the study of doping limits (r²SCAN, against HSE06's band edges) run on orthorhombic AsMgPSn [I212121, no. 24] finished: n-type doping limit below the conduction-band bottom = -0.073 eV, p-type doping limit above the valence-band top = 0.55 eV
the study of doping limits (r²SCAN, against HSE06's band edges) run on tetragonal Al2SiTe [I-42d, no. 122] finished: n-type doping limit below the conduction-band bottom = 0.059 eV, p-type doping limit above the valence-band top = 0.49 eV
the study of doping limits (r²SCAN, against HSE06's band edges) run on CdGa4Sb4Se [R3m] finished: n-type doping limit below the conduction-band bottom = -0.16 eV, p-type doping limit above the valence-band top = -0.47 eV, higher doping limit = -0.16 eV
the study of doping limits (r²SCAN+rVV10, against HSE06's band edges) run on hexagonal Ba10O25V6 [P-6, no. 174] finished: n-type doping limit below the conduction-band bottom = 0.75 eV